First-principles data

| Compound | Space group | Method | Result |
|---|---|---|---|
| CuCd<sub>2</sub>InSe<sub>4</sub> (copper cadmium indium selenide) | Cm | r2SCAN+rVV10 | bulk modulus divided by modulus of rigidity 3.26; longitudinal sound velocity 3.73 km/s; transverse sound velocity 1.74 km/s; average sound velocity 1.96 km/s; Debye characteristic temperature 196 K; κ<sub>min</sub> 0.45 W m-1 K-1 |
| Hf<sub>4</sub>Ni<sub>3</sub>P<sub>8</sub> (hafnium nickel phosphide) | P-4m2 | DFT-r2SCAN | real dielectric function ε<sub>1</sub>(633 nm) -1.2; ε<sub>2</sub> at 633 nm 19 |